formula & symmetry & method & plasma energy ħω_p [eV] & RMS Fermi velocity [×10⁵ m/s] & resistivity–mean free path product (ρλ) [×10⁻¹⁶ Ω m²] & smallest principal plasma frequency [eV] & maximum plasma frequency [eV] & figure of merit ρλ along the optimal transport axis [×10⁻¹⁶ Ω m²] \\
\hline
Ca$_{3}$Rh$_{3}$Zn$_{8}$ & #71 & r²SCAN & 3.71 & 4.92 & 19.2 & 2.24 & 4.92 & 11.8 \\
Ta3Mn8Zn & P3m1 & r²SCAN & 1.46 & 1.31 & 34.0 & 0.99 & 2.10 & 18.1 \\
Y$_{2}$InAlC & #123 & r²SCAN & 2.77 & 5.21 & 35.2 & 2.75 & 2.77 & 34.7 \\
YbAu3Ga7 & R-3c & r²SCAN & 3.72 & 4.68 & 17.6 & 3.00 & 4.03 & 15.8 \\
NaRuO$_{2}$ & #12 & r²SCAN & 0.64 & 1.64 & 219 & 0.17 & 0.89 & 121 \\
SrCu2Ge2 & I4/mmm & r²SCAN & 5.86 & 8.95 & 13.0 & 5.36 & 6.76 & 10.6 \\
V2CSe2 & R-3m & r2SCAN+rVV10 & 1.89 & 3.16 & 48.0 & 0.74 & 2.26 & 34.0 \\
Y$_{2}$MgCu$_{2}$ & #65 & r²SCAN & 4.09 & 4.47 & 14.0 & 2.37 & 4.83 & 9.91 \\
Cr$_{2}$NiRh$_{6}$ & #69 & r²SCAN & 5.27 & 3.97 & 7.87 & 4.49 & 5.73 & 6.91 \\
Ca5AuZn2 & I4/mcm & r²SCAN & 2.70 & 3.10 & 23.3 & 2.35 & 2.85 & 21.8 \\
Mg$_{2}$CoZn & #44 & r²SCAN & 3.23 & 4.66 & 24.2 & 3.04 & 3.51 & 22.4 \\
AgF (argentous fluoride) & #11 & r²SCAN & 0.37 & 1.69 & 748 & 0.31 & 0.41 & 553 \\